Calculated properties

* CaBa3Si2O8 (#164): r2SCAN unit cell volume 213.5 Å³, number of formula units Z 1, volume per atom 15.25 Å³
* Al2Pt2Y (#139): PBEsol unit cell volume 181.9 Å³, number of formula units Z 2, volume per atom 18.19 Å³